DFT results

At the r2SCAN+rVV10, from the Fermi surface level, ThBi2 [P4/nmm] shows an average plasma frequency ωp of 4.38 eV.
At the DFT-PBEsol level, Tl2SnSe2O8 [R-3m] shows a calculated VBM–CBM gap of 2.62 eV.
According to DFT-PBEsol, Sr4RaBaS6 [C2/m] (remark: doubtful) has an electron effective mass m* of 0.42 m_e.
According to DFT-HSE06, Ga on Hf's site next to La on Hf's site in HfZrO4 [Pc] (an ordered alloy) (remark: some electrons of Ga_Hf(-3) may be the host's own; the host may rearrange around Ga_Hf(-3)) has a complex binding energy (n-type limit, EF = Ec, > 0 is attractive) of -0.45 eV.
According to DFT-PBEsol, Pt2Ti [Immm] has a min. optical phonon freq. at Γ (imag. as negative) of 91.05 1/cm.
At the HSE06+SOC level, conduction-band electrons in Mg4TeSe3 [R3m] shows a (PF/τ)_max (300 K) of 1.9 ×10¹⁰ W/(m K² s), a (PF/τ)_max (600 K) of 5.1 ×10¹⁰ W/(m K² s) and a (PF/τ)_max (900 K) of 10 ×10¹⁰ W/(m K² s).
At the DFT-r2SCAN level, La4P3O4 [Amm2] shows a cell volume per atom of 20.6 Å³ per atom.
At the DFT-r2SCAN level, barium thiosilicate (Ba2SiS4) [Pnma] shows a shear modulus of elasticity of 16 GPa and a Young modulus of 43 GPa.
At the r2SCAN+rVV10 level, GdSbSe [P4/nmm] shows a main component Vzz of the EFG tensor at Gd of -1.63 ×10²¹ V/m², a gadolinium electric field gradient (EFG) asymmetry parameter of 0.04, a magnitude of the Gd quadrupole coupling constant of 50.2 MHz, a highest ν_NQR(Gd) of 25.1 MHz, a main component Vzz of the EFG tensor at Sb of -40.3 ×10²¹ V/m² and an antimony electric field gradient (EFG) asymmetry parameter of 0.00.
At the DFT-HSE06 level, In on Mg's site in MgO [Fm-3m] (remark: further charges may be stable) shows an emission linewidth at room temperature for hole capture by the 0 charge state of 0.80 eV.
According to r2SCAN+rVV10 with HSE06 band edges, a Br-for-Se substitution in Ga2TeSe4 [I4/m] has a number of unpaired electrons in the +1 charge state of 0.00, a number of unpaired electrons in the 0 charge state of 1 and a number of unpaired electrons in the -1 charge state of 0.00.
According to r2SCAN+U, vanadium(IV) carbonate (V(CO3)2) [I-42d] has a cell volume per atom of 11.9 Å³ per atom.